{"formula": "K3As2Te4", "sg": "C2/c, monoclinic", "xc": "r2SCAN+rVV10", "plasma frequency [eV]": 1.16, "Fermi-surface rms average of vF [×10⁵ m/s]": 2.28, "product of resistivity and mean free path [×10⁻¹⁶ Ω m²]": 95.5, "lowest plasma frequency ωp [eV]": 0.51, "maximum Drude plasma frequency [eV]": 1.50, "product of bulk resistivity and mean free path (ρ0λ) along the optimal axis [×10⁻¹⁶ Ω m²]": 56.0}
{"formula": "PdAg", "sg": "Fd-3m", "xc": "PBEsol", "heat of formation [eV/atom]": -0.06}
{"formula": "ScZrRh6", "sg": "P4/mmm", "xc": "r²SCAN", "B0 [GPa]": 217}
{"formula": "Y3RhPd2InSn2", "sg": "Amm2, orthorhombic", "xc": "r²SCAN", "per-atom electron population of the occupied In(5s) states": 1.1, "occupied In 5s band center relative to the Fermi level [eV]": -5.80, "per-atom electron population of the occupied In(5p) states": 2.3, "occupied In 5p band center relative to the Fermi level [eV]": -2.23, "per-atom electron population of the occupied Sn(5s) states": 1.3, "occupied Sn 5s band center relative to the Fermi level [eV]": -7.80}
{"formula": "Y2Ag2In", "sg": "P4/mbm, tetragonal", "xc": "r²SCAN", "ρλ figure of merit along the worst transport axis [×10⁻¹⁶ Ω m²]": 20.1}
{"formula": "ordered GeTe0.6Se0.2S0.2", "sg": "R3m, rhombohedral", "case": "temperature: 300, bands: hse06, carriers: electrons, doping: 19", "xc": "AMSET without the carriers' screening of phonons (r2SCAN's bands fitted to HSE06's, with spin-orbit coupling)", "electron mobility at 300 K (AMSET) [cm²/(V s)]": 306, "electron mobility μe at 300 K along the second-highest-mobility axis (AMSET) [cm²/(V s)]": 231, "ratio of POP to total scattering rate for electrons in the pristine crystal at T = 300 K [%]": 76, "intrinsic electron–polar-phonon scattering rate at 300 K [per ps]": 21.4, "AMSET carrier mobility at an n-type doping level of 10¹⁹ cm⁻³ and T = 300 K [cm²/(V s)]": 288, "σ (AMSET, ne = 10¹⁹ cm⁻³, T = 300 K) [S/cm]": 461}
{"formula": "amorphous Ge34As26Te40", "xc": "r2SCAN+rVV10", "remark": "a learned potential made the glass", "ρ [g/cc]": 5.26}
{"formula": "InSnTe", "sg": "R-3m", "xc": "r2SCAN+rVV10", "single-axis rms displacement u_rms (In, 298 K) [angstrom]": 0.154}
{"formula": "Sc6Zn5Sn", "sg": "Cmmm, orthorhombic", "xc": "r²SCAN", "Sc 3d projected DOS at the Fermi level (states/eV per Sc atom)": 1.30, "Zn 3d projected DOS at the Fermi level (states/eV per Zn atom)": 0.023, "Sn 5s projected DOS at the Fermi level (states/eV per Sn atom)": 0.008, "Sn 5p projected DOS at the Fermi level (states/eV per Sn atom)": 0.13}
{"formula": "Rb2SrPbF6", "sg": "Fm-3m", "xc": "r²SCAN", "Rb-site Vzz [×10²¹ V/m²]": 0.00, "Sr-site Vzz [×10²¹ V/m²]": 0.00, "Pb-site Vzz [×10²¹ V/m²]": 0.00, "F-site Vzz [×10²¹ V/m²]": 0.84, "η of the EFG at F": 0.00}
{"formula": "Hf3MnIr2", "sg": "P4/mmm, tetragonal", "xc": "r²SCAN", "ρλ figure of merit along the worst transport axis [×10⁻¹⁶ Ω m²]": 27.8}
{"formula": "Tl3CeBi3S8", "sg": "R-3m", "xc": "r2SCAN+rVV10", "effective hole mass parallel to the ab plane [mₑ]": 0.36, "hole effective mass along c [mₑ]": 0.60}